DFT results

With LDA, we obtain for tetragonal MgInN (No. 129) a unit-cell volume (6 atoms) of 91.81 Å³.
With r2SCAN, we obtain for tetragonal Hf3Os2Tl (No. 123) a cell volume (Z = 1) of 114.7 Å³.
Calculations on Ta3Co3C (Fd-3m) with PBEsol yield a conventional cell volume (112 atoms) of 1396 Å³ and a volume per atom of 12.46 Å³.
With PBEsol, we obtain for bytízite (Cu3SbSe3) a unit cell volume of 558.0 Å³ and a number of formula units Z of 4.
Calculations on CoO(OH) (Pmn21) with PBE0 yield a unit-cell volume of 54.24 Å³ and a number of formula units Z of 2.
Calculations on tetragonal Sc3MnNi2 (No. 123) with MACE-MPA-0 (machine-learned potential) yield a unit cell volume of 98.25 Å³ and a number of atoms in the cell of 6.
Calculations on cubic FeRhIrZn (No. 216) with r2SCAN yield a volume of the conventional unit cell of 213.6 Å³ and a number of atoms in the cell of 16.
Calculations on hexagonal Rb2S (No. 189) with r2SCAN+rVV10 yield a unit cell volume (Z = 3) of 306.2 Å³ and a volume per atom of 34.02 Å³.
Calculations on tetragonal FeGa3 (No. 136) with MACE-MPA-0 (machine-learned potential) yield a unit-cell volume (Z = 4) of 253.3 Å³ and a volume per atom of 15.83 Å³.
With r2SCAN+rVV10, we obtain for orthorhombic NaIn2Bi (No. 51) a volume of the unit cell (Z = 2) of 214.2 Å³.
Calculations on monoclinic LaAlO3 (No. 15) with r2SCAN yield a unit cell volume of 577.6 Å³ and a number of atoms in the cell of 40.
Calculations on monoclinic CaWO4 (No. 13) with LDA yield a unit cell volume of 144.6 Å³ and a number of formula units Z of 2.